rhombohedral BaPt2CuGa4 (R-3m, rhombohedral)
functional: r²SCAN
DOS at EF: 0.40 per eV per atom

triclinic MgMn2Sb4O12 (P1, triclinic)
functional: r2SCAN+U
Mn spin moment magnitude (with SOC): 4.14 Bohr magnetons